Cu₃Cr₄Ti₂Se₁₂ (C2/c) by r²SCAN => energy above the convex hull 0.0 meV per atom, cohesive energy 3.97 eV atom⁻¹, density of states at the Fermi energy 0.24 per eV per atom, bare electronic specific heat coefficient γ 12.0 mJ/(mol K²), ρ 5.61 g/cm^3
Na₂YF₆ (P-62m) by r²SCAN => energy above the convex hull 70 meV per atom, cohesive energy 4.55 eV atom⁻¹, density of states at the Fermi energy 0.83 per eV per atom, bare electronic specific heat coefficient γ 17.73 mJ/(mol K²), ρ 3.79 g/cm^3
Ca₂CdZnS₄ (I-42m) by harmonic phonons in HSE06 (as a correction to r2SCAN's) => vibrational entropy at 298 K (HSE06) 262.4 J/(mol K), CV (298 K, harmonic, HSE06) 184.0 J/(mol K), high-to-low edge ratio of the lowest-lying vibrational band gap with the HSE06 hybrid functional (1 for a gapless spectrum) 1.08, maximum HSE06 phonon frequency at Γ (no NAC) 292 cm-1, minimum phonon frequency ω_min from the HSE06 hybrid functional (negative if imaginary, otherwise 0) 0 cm-1, HSE06 frequency of the softest zone-centre optic mode (negative when imaginary) 76 cm-1
InGaO₂ (R-3m) by r²SCAN => Cv (T = 50 K) 14.8 J/(mol K), Cv (T = 100 K) 36.0 J/(mol K), Cv (T = 200 K) 66.0 J/(mol K), Cv (T = 298 K) 80.4 J/(mol K), Cv (T = 600 K) 94.0 J/(mol K), Cv (T = 1000 K) 97.6 J/(mol K)
Tb₄Ni₁₀Ga₂₁ (C2/m) by r²SCAN => energy above the convex hull 13 meV per atom, density of states at the Fermi energy 0.28 per eV per atom, bare electronic specific heat coefficient γ 23.5 mJ/(mol K²), ρ 8.43 g/cm^3
YMg2Ag2Sn2 (R-3m) by r²SCAN => energy above the convex hull 44 meV per atom, cohesive energy 3.19 eV atom⁻¹, density of states at the Fermi energy 0.27 per eV per atom, bare electronic specific heat coefficient γ 4.41 mJ/(mol K²), ρ 6.37 g/cm^3, SOC-corrected formation energy -0.361 eV atom⁻¹
Mg₂TiRh₄In (P4/mmm) by r²SCAN => energy above the convex hull 0.0 meV per atom, cohesive energy 4.76 eV atom⁻¹, density of states at the Fermi energy 0.24 per eV per atom, bare electronic specific heat coefficient γ 4.48 mJ/(mol K²), ρ 8.61 g/cm^3
LuCN2F (Cmcm) by r²SCAN => lowest optical phonon frequency at Γ (imaginary shown as negative) 98.62 cm-1, isotropically averaged linear thermal expansion coefficient (TEC) at 300 K 11.33 ppm/°C, thermodynamic Grüneisen parameter γth at 300 K 1.270, isobaric heat capacity at 300 K 88.45 J/(mol K), S_298.15 93.20 J/(mol K)
B11 TiAg (P4/nmm) by PBEsol+DMFT => Sommerfeld coefficient γ 1.834 mJ/(mol K²)
Zr₂FeIr₂CoAl₂ (P-4m2), under uniaxial strain of +1.5% in the [001] direction, other dimensions fixed by PBEsol+DMFT => Sommerfeld coefficient γ 21.696 mJ/(mol K²)
ScTiIr (P-62m) by r²SCAN => energy above the convex hull 49 meV per atom, cohesive energy 6.08 eV atom⁻¹, density of states at the Fermi energy 1.23 per eV per atom, bare electronic specific heat coefficient γ 8.70 mJ/(mol K²), ρ 8.73 g/cm^3, SOC-corrected formation energy -0.813 eV atom⁻¹
Sc₃IrSi₃ (Pnma) by r2SCAN, harmonic => band-edge frequency ratio f_upper/f_lower of the first phononic bandgap calculated with r2SCAN (1 if no gap exists) 1.05, ZPVE (r²SCAN) 45.7 meV per atom, vib. entropy (298 K, r2SCAN) 173.6 J/(mol K)